We ran r²SCAN+U on MoAlO₃ [P2₁/c] and found that its rigidity modulus is 112 GPa and its elastic modulus is 289 GPa.
We ran r²SCAN+rVV10 on C₁₁H₈O₄ [P-1] and found that its rigidity modulus is 6.5 GPa, its elastic modulus is 16.7 GPa, its ν is 0.29, its ρ_calc is 1.56 g/cm^3, its K is 12.5 GPa and its universal anisotropy index A^U is 6.6.
When LaFe2AsN [Cmcm] is calculated with r²SCAN, the rigidity modulus is 68 GPa and the elastic modulus is 173 GPa.
When Eu₄As₂O [I4/mmm] is calculated with r²SCAN+rVV10, the rigidity modulus is 36.2 GPa, the elastic modulus is 90.3 GPa, the ν is 0.25, the ρ_calc is 7.32 g/cm^3, the K is 59.3 GPa and the universal anisotropy index A^U is 0.40.
We ran r²SCAN on ZnRu₂P [Cmcm] and found that its rigidity modulus is 79.6 GPa, its elastic modulus is 212 GPa, its ν is 0.33, its ρ_calc is 9.18 g/cm^3, its K is 205 GPa and its universal anisotropy index A^U is 0.62.
We ran r²SCAN on TiHf₂O₆ [P4₂/mnm] and found that its rigidity modulus is 112 GPa, its elastic modulus is 289 GPa, its ν is 0.29, its ρ_calc is 7.82 g/cm^3, its K is 226 GPa and its universal anisotropy index A^U is 1.5.
When Lu₂S₃ [Fddd] is calculated with r²SCAN, the rigidity modulus is 38 GPa and the elastic modulus is 94 GPa.
We ran r²SCAN on Zn₄WTi₅ [P4/mmm] and found that its rigidity modulus is 60.2 GPa, its elastic modulus is 156 GPa, its ν is 0.30, its ρ_calc is 7.29 g/cm^3, its K is 127 GPa and its universal anisotropy index A^U is 1.6.
We ran r²SCAN on L12 Ni₃Ge [Pm-3m] and found that its rigidity modulus is 99 GPa and its elastic modulus is 256 GPa.
We ran r²SCAN+rVV10 on GaLaSe₂ [Pmc2₁] and found that its rigidity modulus is 39.6 GPa, its elastic modulus is 98.9 GPa, its ν is 0.25, its ρ_calc is 6.17 g/cm^3, its K is 64.5 GPa and its universal anisotropy index A^U is 0.33.
We ran r²SCAN on Ir₃Ni₂Ca [P6/mmm] and found that its rigidity modulus is 90.9 GPa, its elastic modulus is 238 GPa, its ν is 0.31, its ρ_calc is 12.9 g/cm^3, its K is 205 GPa and its universal anisotropy index A^U is 0.06.
We ran r²SCAN on BiK₃O₃ [I-43m] and found that its rigidity modulus is 15.9 GPa, its elastic modulus is 40.4 GPa, its ν is 0.27, its ρ_calc is 4.07 g/cm^3, its K is 29.3 GPa and its universal anisotropy index A^U is 0.11.